[r²SCAN] (100) tetragonal Ti5CoSb2 surface (I4/mcm, No. 140): γ_surf = 1.2 J/m²
[r2SCAN+rVV10] KCaAs (P4/nmm): E_above_hull = 0.0 meV per atom, E_coh per atom = 3.10 eV atom⁻¹, crystal density = 2.60 g/cc